At the PBEsol+DMFT level, HfNb2N [#129] shows an electronic heat capacity coefficient γ of 6.988 mJ/(mol K²).

At the r2SCAN+rVV10 level, BaLaCuS3 [#62] shows an isochoric heat capacity (50 K) of 48.0 J/(mol K), an isochoric heat capacity (100 K) of 95.4 J/(mol K), an isochoric heat capacity (200 K) of 130.8 J/(mol K), an isochoric heat capacity (298 K) of 140.4 J/(mol K), an isochoric heat capacity (600 K) of 147.6 J/(mol K) and an isochoric heat capacity (1000 K) of 148.8 J/(mol K).

Measurements on MnF2 (P42/mnm) find a standard entropy of 22.043 cal/(mol K) (polycrystal, 298.15 K, calorimetry). According to r2SCAN+U, alpha-PbO2-type MnF2 has a vibrational entropy (50 K) of 5.7 J/(mol K), a vibrational entropy (100 K) of 21.3 J/(mol K), a vibrational entropy (200 K) of 53.1 J/(mol K), a vibrational entropy (298 K) of 78.0 J/(mol K), a vibrational entropy (600 K) of 126.6 J/(mol K) and a vibrational entropy (1000 K) of 164.1 J/(mol K).

At the r2SCAN, harmonic, at constant volume level, KLi2P [#59] shows a harmonic heat capacity at 298 K by r2SCAN of 86.8 J/(mol K).

According to r2SCAN meta-GGA, purple plague (AuAl2) [Fm-3m] has a specific heat at 300 K of 0.279 J/(g K) and an electrons part of heat capacity of 0.6 J/(mol K).

According to r2SCAN meta-GGA, SrPdGa [#57] has an energy above hull of 51 meV/atom, a cohesive energy of 3.58 eV/atom, a states at Fermi level of 0.37 per eV per atom, an unenhanced Sommerfeld coefficient of 2.61 mJ/(mol K²) and a density of 6.42 g/cm³.

At the r2SCAN meta-GGA level, PtBi2 with Zn on 2 of 8 Pt sites (remark: it fails the test of stability) shows a volume change on forming from the elements of -9.33 %, a heat of formation of -0.164 eV/atom and an energy above competing phases of 0.080 eV/atom.

According to r2SCAN meta-GGA, SrAu5Sn2 [#71] has an energy above hull of 35 meV/atom, a cohesive energy of 3.55 eV/atom, a states at Fermi level of 0.34 per eV per atom, an unenhanced Sommerfeld coefficient of 6.40 mJ/(mol K²), a density of 11.95 g/cm³ and a formation energy with spin-orbit coupling of -0.369 eV/atom.

At the r2SCAN meta-GGA level, BaCoIn3 [#221] shows an energy above hull of 176 meV/atom, a cohesive energy of 3.07 eV/atom, a states at Fermi level of 0.28 per eV per atom, an unenhanced Sommerfeld coefficient of 3.25 mJ/(mol K²) and a density of 6.95 g/cm³.

According to r2SCAN meta-GGA, Mg3Mn4S8 [C2/m] has an energy above hull of 34 meV/atom, a cohesive energy of 4.02 eV/atom, a states at Fermi level of 0.17 per eV per atom, an unenhanced Sommerfeld coefficient of 6.1 mJ/(mol K²) and a density of 3.37 g/cm³.

At the PBEsol+DMFT level, PtCo2PdNi4 [#47] shows an electronic heat capacity coefficient γ of 191.52 mJ/(mol K²).

According to r2SCAN meta-GGA, Co5FeS8 [F-43m] has a vibrational entropy (50 K) of 13 J/(mol K), a vibrational entropy (100 K) of 63 J/(mol K), a vibrational entropy (200 K) of 197 J/(mol K), a vibrational entropy (298 K) of 309 J/(mol K), a vibrational entropy (600 K) of 535 J/(mol K) and a vibrational entropy (1000 K) of 708 J/(mol K).